Computed values

Crystal  Symmetry  Method  Remark  Net moment per formula unit [μB]
monoclinic LiO3P  Cc, No. 9  r2SCAN+rVV10  -  0.00
Ge2TeS  P21/m  r2SCAN meta-GGA  -  0.00
tetragonal NiPt2Sn  I4/mmm, No. 139  DFT-LDA  -  0.00
orthorhombic AtTl  Cmcm, No. 63  HSE06+D3  -  0.00
Sc3Mo4  I4/mmm  DFT (PBEsol)  -  0.00
hexagonal CuH6RaRh  P6_3/m, No. 176  r2SCAN meta-GGA  -  0.00
Pt2NiCo3  C2/m  DFT (PBEsol)  another spin order may be lower  6.57
Mg2Rh4TlGe  P4/mmm  r2SCAN meta-GGA  -  0.00
FeCo9  Amm2  DFT-LDA  another spin order may be lower  16.35
monoclinic AgCuF6K2  P2_1/c, No. 14  r2SCAN+rVV10  -  0.00
hexagonal FNa  P6_3/mmc, No. 194  DFT (PBE)  -  0.00
orthorhombic NaNd12Te14  Pmm2, No. 25  r2SCAN+rVV10  4f moments left out  0.00